Computed values

PBEsol+DMFT predicts that orthorhombic MnFeGe2 in Cmmm, no. 65 has a γel of 14.928 mJ/(mol K²).

PBEsol+DMFT predicts that orthorhombic Ti2VSi6 in C222, no. 21 has a γel of 8.019 mJ/(mol K²).